Calculated properties

compound & symmetry & system & method & remark & result \\
\hline
amorphous As45S34Se21 & - & - & r²SCAN+rVV10 & a learned potential made the glass & density 3.66 g/cm³ \\
BiPd6Sr2 & C2/m & - & DFT (r2SCAN) & - & interband ε2 (0.5 eV) 63; interband ε2 (0.75 eV) 33; interband ε2 (1 eV) 30; interband ε2 (1.25 eV) 26; interband ε2 (1.5 eV) 20; interband ε2 (2 eV) 13 \\
Nb4CrS8 & P63/mmc & - & DFT (r2SCAN) & - & mean linear thermal expansion at 300 K 8.9 ppm/K; mean linear thermal expansion from 300 to 1000 K 9.9 ppm/K; fully quasi harmonic thermal expansion at 300 K 9.2 ppm/K; electrons part of thermal expansion 0.1 ppm/K; mean Gruneisen parameter at 300 K 1.03; thermal pressure at 300 K 2.1 MPa/K \\
NbPt2/diamond(001) Schottky junction & - & - & r²SCAN with HSE06 band edges & this method failed its lab check & electron barrier 4.21 eV; hole barrier 1.09 eV \\
AgHoSe2 & I41md & - & hybrid DFT (HSE06) & - & electronic permittivity 7.45; refractive index 2.73; birefringence 0.141; reflectance below the gap 0.215; electronic polarisability 15.9 Å³ per formula unit \\
Fe2NaIO6 & R3 & - & HISS & - & lowest optical phonon at the zone centre (negative if imaginary) 100.0 cm⁻¹ \\
Al4Ga3InSr2Ba2 & I4mm & - & DFT (PBEsol) & - & lowest optical phonon at the zone centre (negative if imaginary) 64.26 cm⁻¹ \\
Ga6Mg4Te13 & I-43m & - & r²SCANh & - & volume 37.0 Å³ per atom \\
Pd10Mg5Si16 & F-43m & - & DFT (r2SCAN) & - & vibrational free energy (50 K) 43 meV/atom; vibrational free energy (100 K) 40 meV/atom; vibrational free energy (200 K) 27 meV/atom; vibrational free energy (298 K) 4 meV/atom; vibrational free energy (600 K) -108 meV/atom; vibrational free energy (1000 K) -315 meV/atom \\
WPt8 & I4/mmm & - & optPBE-vdW & - & computed band gap 0.00 eV \\
MgLiRbSe2 & C2/m & - & hybrid DFT (HSE06) & - & computed band gap 3.55 eV \\
ordered ZrSe1.5S1.5 & Pm & - & r²SCAN+rVV10 & - & elastic constant (C44) 17.1 GPa; elastic constant (C55) 7.1 GPa; elastic constant (C66) 30.9 GPa; elastic constant (C15) 0.3 GPa; elastic constant (C25) 1.3 GPa; elastic constant (C35) 2.6 GPa \\
Ir8Mg3B6 & Fmmm & - & DFT (r2SCAN) & - & reflectance (450 nm) 45 %; reflectance (550 nm) 46 %; reflectance (633 nm) 50 %; reflectance (650 nm) 51 % \\
Li2HgZrF8 & I-4 & - & DFT (r2SCAN) & - & volume 11.7 Å³ per atom \\
Mg3N2 & P63/mmc & (10-10) surface, 6.0 Å film & DFT (r2SCAN) & - & surface energy 1.37 J/m² \\
GaIn2TlTe4 & I222 & - & DFT (r2SCAN) & - & density 6.46 g/cm³; energy above competing phases 57 meV/atom; cohesive energy 2.77 eV/atom \\
ordered Ba0.5Sr0.5Sb & Cm & - & r²SCAN+rVV10 & - & plasma frequency 1.02 eV; rms Fermi velocity 3.47 ×10⁵ m/s; resistivity times mean free path 184 ×10⁻¹⁶ Ω m²; lowest plasma frequency 0.65 eV; highest plasma frequency 1.25 eV; resistivity times mean free path along best axis 140 ×10⁻¹⁶ Ω m² \\
GaOF & P41212 & 600 K & DFT (r2SCAN) & - & lattice thermal conductivity 4.8 W/(m K); isotopically pure lattice thermal conductivity 4.8 W/(m K); lattice thermal conductivity in 100 nm grains 3.8 W/(m K); lattice thermal diffusivity 1.4 mm²/s; isochoric heat capacity 3.44 MJ/(m³ K); heat capacity weighted anharmonic linewidth percent of frequency 4.1 \\
Li2CdSiO4 & Pnma & at 600 K & DFT (r2SCAN) & - & cubic forces at classical thermal displacements percent of harmonic 25; four phonon percent of heat carrying phonons scattering 13; tunnelling percent of conductivity 19 \\
MnPd7As2 & I4/mmm & - & DFT (r2SCAN) & - & resistivity times mean free path along worst axis 17.5 ×10⁻¹⁶ Ω m²; spin polarisation of current 20 % \\
Al6CuMn5 & Cmmm & - & DFT (r2SCAN) & - & nearest neighbours (Cu–Al) 2.63 Å; nearest neighbours (Mn–Al) 2.63 Å \\
Cs5Ce2Cl12 & C2/m & - & r²SCAN+U & - & band centre from the Fermi level (filled shells, Cl 3p) -1.97 eV \\
NbCoCa2O6 & P21/c & - & hybrid DFT (HSE06) & - & computed least direct gap 3.61 eV; computed band gap with spin-orbit coupling 3.55 eV \\
Ti2MnCo5B2 & P4/mbm & - & DFT (r2SCAN) & - & resistivity times mean free path along worst axis 51.8 ×10⁻¹⁶ Ω m²; spin polarisation of current 41 % \\